Calculated properties

Be₂HgSSe₂ (space group Cmc2₁, #36) by GW (G0W0 from r2SCAN) -> theoretical smallest direct gap 3.167 eV
Sr4Li3AgTe4F4 (space group I-42m) by CAM-B3LYP -> theoretical band gap 6.15 eV
Lu2Te4O11 (space group C2/c) by r2SCAN -> nearest neighbours (Te–O) 1.84 Å, nearest neighbours (Lu–O) 2.20 Å
PdPtS₈Sn₂ (space group P1̄, #2), ε_biax = +2.4% in the (100) plane by HSE06+D3(BJ) -> volume 20.2 Å³/atom
CaO (space group P6₃/mmc, #194) by r2SCAN -> density 3.356 g/cm³, mean distance to the nearest neighbour 2.406 Å, lattice constant a 3.318 Å, lattice constant c 5.821 Å, mean distance from the Ca site to its 6 nearest neighbours 2.406 Å; vs observed: CaO (Fm-3m): density = 3.32 g/cm³ (293 K, approximate)
AgCu₃ (space group P4/mmm, #123), calcium dissolved at low concentration by r2SCAN (remark: it replaces Ag) -> heat of solution at saturation 1.18 eV, change of volume 8.7 Å³ per solute atom
Ga₂Ni₂Y (space group P4/nmm, #129) by r2SCAN+rVV10 -> density 7.25 g/cm³, energy above competing phases 23 meV/atom, cohesive energy 4.65 eV/atom, states at Fermi level 0.62 per eV per atom
MnNb₂Ta (space group Immm, #71), at the lattice parameters of HfNb₂Mn by HSE06 -> density of states within about 0.2 eV of the Fermi level 0.443 states/eV per atom, mean Fermi velocity 5.991 10⁵ m/s
CaN₂Ti (space group R3̄m, #166) by r2SCAN -> formation energy -1.60 eV/atom
O₁₀Ru₃Sr₂ (space group P1̄, #2) by r2SCAN shifted to the HSE06 gap -> refractive index at 589 nm (at 9° from c) 3.29, refractive index at 589 nm (at 36° from b) 3.38, refractive index at 589 nm (at 34° from a) 3.62
PbIn2Cl4 (space group Pbam) by r2SCAN+rVV10 -> field gradient Vzz (Pb) 8.11 ×10²¹ V/m², field gradient's asymmetry (Pb) 0.21, field gradient Vzz (In) -1.10 ×10²¹ V/m², field gradient's asymmetry (In) 0.06, quadrupole coupling size (In) 20.6 MHz, highest NQR line (In) 3.43 MHz
VW3B4 (space group Pmm2) by r2SCAN -> bulk modulus 343 GPa
Ga₈RuZr₂ (space group P4/mmm, #123) by r2SCAN -> mean Bader charge (Zr) 1.33 e, mean Bader charge (Ru) -0.97 e, mean Bader charge (Ga) -0.21 e
Rh₂Te₂Y₅ (space group Cmce, #64) by r2SCAN+rVV10 -> net spin moment (with spin-orbit coupling) 0.91 μB per formula unit
Ca₂HfN₄Sn (space group P2/m, #10), at T = 300 K by r2SCAN -> lattice thermal conductivity 8.5 W/(m K), isotopically pure lattice thermal conductivity 8.7 W/(m K), lattice thermal conductivity in 100 nm grains 5.6 W/(m K), lattice thermal diffusivity 3.4 mm²/s, isochoric heat capacity 2.53 MJ/(m³ K), heat capacity weighted anharmonic linewidth percent of frequency 2.4
In₅Pt₂Y (space group Immm, #71) by r2SCAN -> elastic constant (C44) 33.1 GPa, elastic constant (C55) 22.9 GPa, elastic constant (C66) 32.8 GPa